formula & space group & theory & remark & result \\
\hline
ordered Hf$_{2}$In$_{0.5}$Al$_{0.5}$ & P$\bar{6}$m2 & MACE-MPA-0 (machine-learned potential) & - & unit cell volume (6 atoms) 124.6 Å³ \\
GaIn$_{3}$P$_{4}$ & P1 & PBE & - & unit cell volume 199.9 Å³; number of formula units Z 1 \\
SnZn$_{31}$O$_{16}$Se$_{16}$ & C2 & r²SCANh & - & unit cell volume (128 atoms) 2122 Å³ \\
Al$_{6}$NiRu$_{3}$ & Amm2 & PET-OMat-S (machine-learned potential) & - & unit cell volume 272.3 Å³; number of formula units Z 2; volume per atom 13.61 Å³ \\
ordered Sn$_{0.125}$Ge$_{0.125}$Si$_{0.75}$ & R3m & GFN1-xTB (tight binding) & - & unit cell volume (hexagonal axes) 557.4 Å³; number of atoms in the cell 24 \\
PtGeO$_{3}$ & P$\bar{1}$ & r²SCAN & - & unit cell volume 840.8 Å³; number of atoms in the cell 80 \\
Cu$_{2}$CaSi$_{2}$N & Fmmm & LDA & - & unit cell volume 338.8 Å³; number of atoms in the cell 24 \\
SnWMoS6 & Cm & HSE06+D3 & - & unit cell volume (Z = 2) 354.8 Å³ \\
NbInO$_{4}$ & C2/m & PBEsol & - & unit cell volume 341.6 Å³; number of formula units Z 4 \\
Sn$_{5}$GeSi$_{2}$C$_{2}$ & Cm & HSE06 & - & unit cell volume 443.9 Å³; number of formula units Z 2; volume per atom 22.20 Å³ \\
CuSr$_{2}$ & C2/m & SevenNet-l3i5 (machine-learned potential) & - & unit cell volume 468.4 Å³; number of formula units Z 4; volume per atom 39.04 Å³ \\
ZrHf$_{2}$CN$_{2}$ & Fmmm & PBEsol & - & unit cell volume (24 atoms) 284.2 Å³; volume per atom 11.84 Å³ \\
In$_{2}$Na$_{10}$Se$_{3}$S$_{5}$ & P1 & PBEsol & - & unit cell volume 481.7 Å³; number of formula units Z 1 \\
Li3AlGa2O6 & C2/m & PBEsol & - & unit cell volume (24 atoms) 206.3 Å³ \\
AlFe$_{6}$Si & P4/mmm & PBEsol & - & unit cell volume (Z = 1) 90.70 Å³ \\
Rb2Mg3NpF12 & R-3m & r²SCAN & - & unit cell volume (hexagonal axes) 776.0 Å³; number of formula units Z 3; volume per atom 14.37 Å³ \\
ScTaB4 & P6/mmm & PET-MAD-S 1.6 (machine-learned potential) & - & unit cell volume (6 atoms) 56.86 Å³ \\
Ba$_{23}$PbB$_{8}$O$_{24}$P$_{8}$ & P3m1 & r²SCAN & - & unit cell volume 1430 Å³; number of atoms in the cell 64 \\
rhombohedral BiBaO$_{3}$ & - & PET-MAD-S 1.6 (machine-learned potential) & - & unit cell volume (hexagonal axes) 495.9 Å³; number of atoms in the cell 30 \\
LiK$_{2}$P & R3m & HSEsol & - & unit cell volume (hexagonal axes) 337.8 Å³; number of atoms in the cell 12; volume per atom 28.15 Å³ \\
cubic K2SnCl6 & Fm-3m & PET-MAD-S 1.6 (machine-learned potential) & - & unit cell volume (36 atoms) 1001 Å³ \\
Co3PdO6 & P2/m & r²SCAN & - & unit cell volume 97.00 Å³; number of formula units Z 1 \\
SbAlB$_{2}$P$_{4}$ & P3m1 & r²SCAN & - & unit cell volume (Z = 1) 138.4 Å³ \\
Rb2InGaAs2O & P1 & HSE06 & - & unit cell volume (Z = 1) 185.0 Å³; volume per atom 26.43 Å³ \\
MoSc$_{2}$Si$_{2}$ & P4/mbm & r²SCAN & - & unit cell volume 171.6 Å³; number of formula units Z 2; volume per atom 17.16 Å³ \\
SiS$_{2}$ & Pnnm & PET-MAD-S 1.6 (machine-learned potential) & - & unit cell volume 104.5 Å³; number of formula units Z 2; volume per atom 17.42 Å³ \\
W$_{2}$HgSe$_{2}$S$_{2}$ & P$\bar{3}$m1 & r²SCANh & - & unit cell volume 150.2 Å³; number of atoms in the cell 7 \\
AuPt & P4/mmm & PBEsol & - & unit cell volume (2 atoms) 31.89 Å³; volume per atom 15.94 Å³ \\
Ir$_{2}$CoNiO$_{6}$ & Pmn2$_{1}$ & r²SCAN+U & - & unit cell volume (Z = 8) 817.6 Å³ \\
AgAsS & Pnma & r²SCAN & - & unit cell volume 281.0 Å³; number of formula units Z 4 \\
Ba$_{6}$O$_{3}$NF$_{2}$ & C2/m & r²SCAN & - & unit cell volume (24 atoms) 521.5 Å³ \\
double perovskite OsYBa$_{2}$O$_{6}$ & - & r²SCAN & not the ground state & unit cell volume (40 atoms) 587.7 Å³; volume per atom 14.69 Å³ \\